First-principles data

Within r2SCAN meta-GGA, La2Si2O7 (space group P2_1/c, #14) is found to have a n(La 5d) per atom summed over filled states of 1.1, a VBM-referenced center of mass of the occupied La 5d partial DOS of -2.51 eV, a n(La 4f) per atom summed over filled states of 0.2, a VBM-referenced center of mass of the occupied La 4f partial DOS of -1.48 eV, a n(Si 3p) per atom summed over filled states of 0.9 and a VBM-referenced center of mass of the occupied Si 3p partial DOS of -3.65 eV.
Within r2SCAN meta-GGA, Ru5RhGa6 (space group Immm) is found to have a n(Ru 4d) per atom summed over filled states of 7.5, a normalized first moment of the occupied Ru 4d projected density of states about E_F of -2.05 eV, a n(Rh 4d) per atom summed over filled states of 8.4, a normalized first moment of the occupied Rh 4d projected density of states about E_F of -2.57 eV, a n(Ga 4s) per atom summed over filled states of 0.9 and a normalized first moment of the occupied Ga 4s projected density of states about E_F of -7.52 eV.
YIr6Ge4 (space group P-6m2, #187) was studied in r2SCAN meta-GGA, where its n(Ge 4p) per atom summed over filled states equals 2.8 and its normalized first moment of the occupied Ge 4p projected density of states about E_F equals -4.84 eV.
ZnGa12Al7 (space group R-3) was studied in r2SCAN meta-GGA, where its n(Al 3p) per atom summed over filled states equals 2.0 and its normalized first moment of the occupied Al 3p projected density of states about E_F equals -4.74 eV.